DFT results

O₃SbSr [Pm3̄m, No. 221] by SevenNet-l3i5 (machine-learned potential) -> unit cell volume 74.44 Å³, number of atoms in the cell 5, volume per atom 14.89 Å³
Co₃F₈Li₂ [R3̄m, No. 166] by rev-vdW-DF2 -> unit cell volume (hexagonal axes, Z = 3) 447.3 Å³, volume per atom 11.47 Å³
LiBa2SbO [P4/mmm] by r²SCAN -> cell volume 137.0 Å³, number of atoms in the cell 5
aluminium selenide [R3̄m, No. 166] by r2SCAN+D4 -> cell volume V (hexagonal axes, 15 atoms) 324.3 Å³
Ga₂InO₆Sc [R3, No. 146] by GGA-PBEsol -> unit cell volume (hexagonal axes, Z = 3) 328.1 Å³, volume per atom 10.94 Å³
N₄Ti₃Zr [C2/m, No. 12] by r²SCAN -> cell volume 162.6 Å³, number of formula units Z 2, volume per atom 10.16 Å³
HgNa₂SiTe₄ [C2, No. 5] by r2SCAN+rVV10 -> unit-cell volume 517.4 Å³, number of atoms in the cell 16
trinickel phosphide [Pnma, No. 62] by r²SCAN -> conventional cell volume (16 atoms) 173.4 Å³